Simulation summary

Pt3AgAu2 (P-3m1) was studied in r²SCAN, where its absorption cross section per unit volume of a small sphere in water from 400 to 700 nm equals 19 μm²/μm³ and its absorption cross section per unit volume of a small sphere in water from 700 to 1350 nm equals 4.0 μm²/μm³.